Computed values

Formula & Symmetry & Functional & Result \\
\hline
Pb4SnSTe4 & R-3m & PBEsol & cell volume (hexagonal axes, 30 atoms) 937.6 Å³ \\
palladium indium arsenide (Pd2InAs) & P21/c & r2SCAN & cell volume (Z = 4) 285.9 Å³ \\
Ba2SiTe4 & P21/m & r2SCAN & cell volume (14 atoms) 535.1 Å³; volume per atom 38.22 Å³ \\
NaCl-type NaH & - & PBEsol & cell volume 110.0 Å³; number of formula units Z 4 \\